Computed values

orthorhombic Mg$_2$Co$_5$P$_3$ (Cmc2$_1$, orthorhombic)
functional: r²SCAN
energy above hull: 119 meV/atom
cohesive energy: 4.12 eV/atom
states at Fermi level: 0.29 per eV per atom
unenhanced Sommerfeld coefficient: 6.9 mJ/(mol K²)
density: 6.08 g/cm³

cubic CaYPtCu (F$\bar{4}$3m, cubic)
functional: r²SCAN
energy above hull: 106 meV/atom
cohesive energy: 4.59 eV/atom
states at Fermi level: 0.58 per eV per atom
unenhanced Sommerfeld coefficient: 5.48 mJ/(mol K²)
density: 7.73 g/cm³
formation energy with spin-orbit coupling: -0.627 eV/atom

ScZnGaGe (Pmmm)
functional: r²SCAN
energy above hull: 54 meV/atom
cohesive energy: 3.49 eV/atom
states at Fermi level: 0.40 per eV per atom
unenhanced Sommerfeld coefficient: 3.80 mJ/(mol K²)
density: 6.24 g/cm³

monoclinic Ba$_4$SiSeI$_2$ (P2/m, monoclinic)
functional: r²SCAN+rVV10
energy above hull: 11 meV/atom
cohesive energy: 4.01 eV/atom
states at Fermi level: 0.05 per eV per atom
unenhanced Sommerfeld coefficient: 0.96 mJ/(mol K²)
density: 4.55 g/cm³
formation energy with spin-orbit coupling: -1.592 eV/atom

tetragonal SrCuSn$_6$ (P4/mmm, tetragonal)
functional: r²SCAN
energy above hull: 167 meV/atom
cohesive energy: 3.22 eV/atom
states at Fermi level: 0.45 per eV per atom
unenhanced Sommerfeld coefficient: 8.40 mJ/(mol K²)
density: 6.32 g/cm³
formation energy with spin-orbit coupling: -0.064 eV/atom

tetragonal CuAg$_2$Au$_9$ (P4/mmm, tetragonal)
functional: r²SCAN
energy above hull: 9 meV/atom
cohesive energy: 3.41 eV/atom
states at Fermi level: 0.27 per eV per atom
unenhanced Sommerfeld coefficient: 7.6 mJ/(mol K²)
density: 16.72 g/cm³
formation energy with spin-orbit coupling: -0.047 eV/atom

tetragonal SrAg$_2$Sn$_2$ (I4/mmm, tetragonal)
functional: r²SCAN
energy above hull: 95 meV/atom
cohesive energy: 3.10 eV/atom
states at Fermi level: 0.40 per eV per atom
unenhanced Sommerfeld coefficient: 4.70 mJ/(mol K²)
density: 6.96 g/cm³
formation energy with spin-orbit coupling: -0.285 eV/atom

hexagonal TiN (titanium nitride) (P6$_3$/mmc, hexagonal), starting prototype: wurtzite
functional: PBEsol+DMFT
electronic heat capacity coefficient γ: 2.844 mJ/(mol K²)
experimental value: TiN (Fm-3m): Sommerfeld coefficient = 2.5 mJ/(mol K²) (low-temperature specific heat)

hexagonal Hf$_5$Sn$_3$ (P6$_3$/mcm, hexagonal)
functional: r²SCAN
energy above hull: 0.0 meV/atom
cohesive energy: 5.63 eV/atom
states at Fermi level: 0.45 per eV per atom
unenhanced Sommerfeld coefficient: 8.56 mJ/(mol K²)
density: 11.87 g/cm³
formation energy with spin-orbit coupling: -0.435 eV/atom

monoclinic FeNi$_2$Te$_4$ (C2/m, monoclinic), +3% biaxial strain in (001), no Poisson relaxation
functional: PBEsol+DMFT
electronic heat capacity coefficient γ: 41.041 mJ/(mol K²)

Cu$_3$Sn in which zinc replaces 1 of 10 tin atoms
functional: r²SCAN
volume change on forming from the elements: -8.74 %
heat of formation: -0.00517 eV/atom
energy above competing phases: 0.024 eV/atom

orthorhombic Ta$_5$Mn (Cmmm, orthorhombic)
functional: r²SCAN
energy above hull: 88 meV/atom
cohesive energy: 7.13 eV/atom
states at Fermi level: 0.96 per eV per atom
unenhanced Sommerfeld coefficient: 13.56 mJ/(mol K²)
density: 15.47 g/cm³
formation energy with spin-orbit coupling: 0.033 eV/atom

ScNiAs (F-43m)
functional: r²SCAN
lowest optical phonon at the zone centre (negative if imaginary): 208.5 cm⁻¹
mean linear thermal expansion coefficient at 300 K: 10.12 10⁻⁶/K
mean Grüneisen parameter at 300 K: 1.639
heat capacity at constant pressure at 300 K: 69.93 J/(mol K)
entropy at 298.15 K: 83.82 J/(mol K)

monoclinic Ta$_4$W$_3$ (Cm, monoclinic)
functional: r²SCAN
energy above hull: 15 meV/atom
cohesive energy: 8.04 eV/atom
states at Fermi level: 0.75 per eV per atom
unenhanced Sommerfeld coefficient: 12.32 mJ/(mol K²)
density: 17.8 g/cm³
formation energy with spin-orbit coupling: -0.077 eV/atom

triclinic FeCo$_3$ (P$\bar{1}$, triclinic)
functional: r²SCAN
energy above hull: 22 meV/atom
cohesive energy: 4.80 eV/atom
states at Fermi level: 0.75 per eV per atom
unenhanced Sommerfeld coefficient: 7.04 mJ/(mol K²)
density: 8.64 g/cm³

orthorhombic Ti$_3$Bi (Cmcm, orthorhombic)
functional: r²SCAN
energy above hull: 37 meV/atom
cohesive energy: 4.24 eV/atom
states at Fermi level: 0.89 per eV per atom
unenhanced Sommerfeld coefficient: 8.40 mJ/(mol K²)
formation energy with spin-orbit coupling: -0.119 eV/atom